## AlGePo (R-3m, No. 166)
r2SCAN+rVV10 results
unit cell volume (hexagonal axes): 532.8 Å³
number of atoms in the cell: 18
volume per atom: 29.60 Å³

## ZrHfS2Se2 (P3m1, No. 156)
PBE+D3(BJ) results
unit-cell volume: 137.8 Å³
number of formula units Z: 1

## Cd3HgSe4 (Pmc21)
r2SCAN results
cell volume: 464.7 Å³
number of formula units Z: 2

## monoclinic molybdenum ditelluride
r2SCAN+rVV10 results
unit-cell volume (Z = 4): 312.6 Å³

## Cs2Te5 (C2/m, No. 12)
MS1 results
cell volume: 624.3 Å³
number of formula units Z: 2

## TiNbGeSi3 (C2, No. 5)
PET-MAD-S 1.6 (machine-learned potential) results
volume of the conventional unit cell (Z = 2): 175.5 Å³

## ScAcRb2S4 (P2/m, No. 10)
r2SCAN+rVV10 results
volume of the conventional unit cell (8 atoms): 226.8 Å³
volume per atom: 28.35 Å³

## rock salt potassium hydride
r2SCANh results
unit cell volume: 181.1 Å³
number of atoms in the cell: 8

## sodium germanide (NaGe) (I41/acd, No. 142)
PBE results
cell volume V: 1063 Å³
number of atoms in the cell: 32
volume per atom: 33.22 Å³

## GaInCu2Se2O2 (Fmm2, No. 42)
HSE06 results
unit cell volume: 559.0 Å³
number of formula units Z: 4

## ZnMg4CaP4 (P3m1, No. 156)
r2SCAN+rVV10 results
unit cell volume: 195.8 Å³
number of formula units Z: 1
volume per atom: 19.58 Å³

## InCaAsSe (R3m, No. 160)
PBEsol results
volume of the conventional unit cell (hexagonal axes): 375.7 Å³
number of formula units Z: 3

## Co(SO4)F (P-1)
r2SCAN+U+rVV10 results
unit-cell volume: 162.4 Å³
number of atoms in the cell: 14

## BaGeO2 (P-1)
r2SCAN results
unit cell volume (Z = 20): 1482 Å³

## Mg3Sc2Os (P4/mmm)
r2SCAN-L results
conventional cell volume: 124.1 Å³
number of formula units Z: 1

## Ag4ZnMgSi2S8 (Amm2, No. 38)
PBEsol results
cell volume: 660.2 Å³
number of formula units Z: 2

## Zn3SiGe2C3S3 (P31c)
r2SCAN results
cell volume V (Z = 2): 353.4 Å³

## KNbO3 (Pm-3m)
B3LYP results
unit cell volume (5 atoms): 64.70 Å³

## K3ScV2O8 (P-3m1)
PBEsol results
unit cell volume: 211.3 Å³
number of formula units Z: 1

## gallium arsenide (GaAs) (P42/mnm, No. 136)
GFN1-xTB (tight binding) results
conventional cell volume: 203.0 Å³
number of atoms in the cell: 8

## V2CuNaCl6 (R3, No. 146)
r2SCAN+U results
unit cell volume (hexagonal axes, Z = 3): 669.9 Å³

## Ru2As3P (Pm, No. 6)
r2SCAN results
unit cell volume: 97.68 Å³
number of formula units Z: 1
volume per atom: 16.28 Å³

## CSe (P213, No. 198)
rVV10 results
volume of the unit cell (8 atoms): 207.4 Å³
volume per atom: 25.93 Å³

## manganese disulfide (MnS2) (Fd-3m, No. 227)
PBEsol results
unit cell volume (Z = 16): 820.1 Å³
volume per atom: 17.08 Å³